With r²SCAN+rVV10, we obtain for Ge21S65Te14 glass (remark: a learned potential made the glass) a harmonic phonon specific heat at 500 K of 0.443 J g⁻¹ K⁻¹ and a harmonic phonon specific heat at 600 K of 0.448 J g⁻¹ K⁻¹.
With r2SCAN, we obtain for BiGaSeO6 (P-31c) a u_rms of O along c at 298 K of 0.087 Å and a √⟨u_⊥c²⟩ of O at 298 K of 0.079 Å.
With r2SCAN, we obtain for Ag5GaAl6 (C2/m) a modulus of rigidity (G) of 34.3 GPa, an E of 92.0 GPa, a lateral contraction ratio ν of 0.34, a mass density of 6.46 g/cc, a hydrostatic bulk modulus of 95.1 GPa and a universal elastic anisotropy (A_U) of 0.89.
With r2SCAN, we obtain for SrCa3Si4 (Pmm2) a K_0 of 53 GPa.
Calculations on ZrB2(0001) (P6/mmm)/V2O5(001) (P21/m) with r²SCAN+rVV10 (remark: this method failed a lab check: work of separation) yield a work of separation W_sep of 4.77 J/m².
With r2SCAN, we obtain for MnCrN2 (P63/mmc) a K_0 of 205 GPa.
With HSE06, we obtain for Rb3Na2Cl3F2 (I4/mmm) a calculated smallest direct band-gap energy E_g,dir of 6.24 eV and a bandgap calculated with spin–orbit coupling (SOC) of 6.19 eV.
With r²SCAN+U, we obtain for K2Ni3F8 (C2/m) an electron effective mass along b of 11 m_0 and an electron effective mass m_e* along the c direction of 14 m_0.
With r2SCAN, we obtain for Ba3Bi2ZnO9 (P-3m1) a modulus of rigidity (G) of 62.2 GPa, an E of 159 GPa, a lateral contraction ratio ν of 0.28, a mass density of 7.76 g/cc, a hydrostatic bulk modulus of 120 GPa and a universal elastic anisotropy (A_U) of 0.25.
Calculations on Ag2CdGeTe2Se2 (C2) with r²SCAN with spin–orbit coupling (remark: The undoped crystal's own electrons and holes change the coefficient by 10 μV/K or more up to 10¹⁹ per cm³ at 600 K and up to 10²⁰ at 900 K, and the second set's often at heavier doping and lower temperature too. Those values, of which some even have their sign reversed, hang on the gap, and on giving electrons and holes the same relaxation time. r2SCAN usually makes a gap too narrow. HSE06 gives these bands a gap of 0.67 eV) yield an undoped thermopower S at 300 K with relaxation time inversely proportional to the DOS of -432 μV K⁻¹, an undoped thermopower S at 600 K with relaxation time inversely proportional to the DOS of -209 μV K⁻¹ and an undoped thermopower S at 900 K with relaxation time inversely proportional to the DOS of -137 μV K⁻¹.
Calculations on Mg4AuCu (I422) with r²SCAN+SOC yield a D(E) averaged from about 0.2 eV below to about 0.2 eV above E_F of 0.327 states/eV per atom.
Calculations on Nb2PdS4 (C2/m) with SOGGA yield a D(E) averaged from about 0.2 eV below to about 0.2 eV above E_F of 0.537 states/eV per atom.
With r²SCAN+rVV10, we obtain for LiTlSnBr4 (P21/m) an E_above_hull of 56 meV atom⁻¹, a crystal binding energy relative to isolated atoms of 2.99 eV per atom, a mass density of 5.15 g/cc and a ΔE_f with SOC of -1.051 eV per atom.
With r2SCAN, we obtain for Ta2Ni5 (Ibam) a worst-axis ρ_0λ of 19.2 ×10⁻¹⁶ Ω m².
With r²SCAN+rVV10, we obtain for Nb4WSe10 (R3m) a first-neighbor distance r(W–Se) of 2.56 Å and a first-neighbor distance r(Nb–Se) of 2.60 Å.
Calculations on Sr7Sn3N2 (Cmmm) with r2SCAN yield a volume-normalized absorption cross section of a small nanosphere in water (400–700 nm) of 13 μm²/μm³ and a volume-normalized absorption cross section of a small nanosphere in water (700–1350 nm) of 4.1 μm²/μm³.
With r²SCAN+U+rVV10, we obtain for Cs2FeCl4 (I4/mmm) a first-neighbor distance r(Fe–Cl) of 2.45 Å and a first-neighbor distance r(Cs–Cl) of 3.47 Å.
With r²SCAN+rVV10 with HSE06 band edges, we obtain for GeO2(100) (P42/mnm) on top of PrOBr(001) (P4/nmm) (remark: 4f levels left out) a barrier height for holes going from GeO2 to PrOBr of -1.72 eV and a barrier height for electrons going from PrOBr to GeO2 of -3.35 eV.
Calculations on wolframite-type manganese molybdate with r²SCAN+U yield a bulk/shear modulus ratio of 3.23, a longitudinal wave velocity of 5.92 km s⁻¹, a v_t of 2.77 km s⁻¹, an average acoustic velocity of 3.12 km s⁻¹, a T_Debye of 412 K and a minimum phonon thermal conductivity of 1.3 W/m-K.
Calculations on a Mg vacancy in Mg3MoN4 (Pmn21) (Wyckoff site 2a, x = 0, y = 0.16, z = 0) with r²SCAN with HSE06 band edges (remark: further charges may be stable) yield a trap level E_t − E_v (-1/-2) of 1.47 eV and a trap depth E_c − E_t (-1/-2) of 2.78 eV.
Calculations on Zn2BeO3 (Imm2) with r2SCAN yield an elastic stiffness C11 of 246 GPa, an elastic stiffness C12 of 76.0 GPa, an elastic stiffness C13 of 131 GPa, an elastic stiffness C22 of 311 GPa, an elastic stiffness C23 of 159 GPa and an elastic stiffness C33 of 236 GPa.
Calculations on RbSO3F (Pnma) with r2SCAN yield an energy offset between the first and second valence bands of 0.00 eV.
With LDA, we obtain for TaNi2 (I4/mmm) a D(E) averaged from about 0.4 eV below to about 0.4 eV above E_F of 0.494 states/eV per atom.
With PBEsol, we obtain for MnZnF4 (P1) (remark: not the ground state) a maximum site-projected spin moment of 4.330 μ_B and a total energy with respect to the Pnc2-ordered phase of -0.017 meV atom⁻¹.
With r²SCAN+U, we obtain for In3VO6 (R-3) an E_above_hull of 31 meV atom⁻¹ and a mass density of 6.58 g/cc.
With r²SCAN with spin–orbit coupling, we obtain for mobile electrons in CaAg2V4O12 (P4/nbm) (remark: The electrons are so heavy that they may hop rather than move in bands, which the calculation assumes) a thermoelectric power at 900 K and a carrier density of 1e+18 cm⁻³ of -805 μV K⁻¹, a thermoelectric power at 900 K and a carrier density of 1e+19 cm⁻³ of -606 μV K⁻¹, a thermoelectric power at 900 K and a carrier density of 1e+20 cm⁻³ of -408 μV K⁻¹ and a thermoelectric power at 900 K and a carrier density of 1e+21 cm⁻³ of -208 μV K⁻¹.
Calculations on NiRh4Zn (C2/m) with r2SCAN yield an electric field gradient (EFG) V_zz at nickel nuclei of -0.95 ×10²¹ V/m², an EFG asymmetry (Ni) of 0.42, a Ni quadrupolar coupling magnitude of 3.73 MHz, a highest zero-field quadrupole resonance frequency of the Ni nuclei of 1.92 MHz, an electric field gradient (EFG) V_zz at zinc nuclei of -1.42 ×10²¹ V/m² and an EFG asymmetry (Zn) of 0.89.
Calculations on Tl2InNpBr8 (P2/m) with r²SCAN+U yield a magnetic moment per atom of 0.3 μ_B/atom.
Calculations on La2ScPd3Ge4 (P-4m2) with r2SCAN yield a worst-axis ρ_0λ of 74.0 ×10⁻¹⁶ Ω m².
Calculations on 2H-tungsten telluride with TM yield a median optical transition energy of 3.403 eV.
With r2SCAN, we obtain for Zr5Rh2Al4 (Pbam) a cell volume per atom of 19 Å3/atom.
With r²SCAN+rVV10 shifted to the HSE06 gap, we obtain for Cs2PrErSe4 (P2/m) (remark: 4f levels left out) a calculated E_onset − E_g of 0.52 eV, a direct absorption onset at α = 10 μm⁻¹ of 3.26 eV, a linear absorption coefficient (direct transitions, 589 nm) of 0.00 per μm and an ideal PCE at 0.5 μm absorber thickness (direct transitions only) of 4.2 %.